{"compound": "FrLi2Bi", "space_group": "Pmmn, orthorhombic", "method": "r²SCAN", "r2SCAN gap without the coupling [eV]": 0.51}